Formula & Theory & Remark & Effective gate work function φ$_{m}$,eff [eV] \\
\hline
Zn$_{3}$Ti on a-HfO$_{2}$ & DFT-r2SCAN & a learned potential made the glass; this method failed a lab check: effective work function on HfO₂ & 3.72 \\
Al$_{3}$La on a-Al$_{2}$O$_{3}$ & DFT-r2SCAN & a learned potential made the glass; this method failed a lab check: effective work function on HfO₂ & 3.416 \\
Nb$_{3}$Au on a-HfO$_{2}$ & DFT-r2SCAN & a learned potential made the glass; this method failed a lab check: effective work function on HfO₂ & 3.85 \\
crystalline Ti$_{3}$HfN$_{4}$ on a-HfO$_{2}$, with 7 O/nm² at the interface & DFT-r2SCAN & a learned potential made the glass; this method failed its lab check & 5.193 \\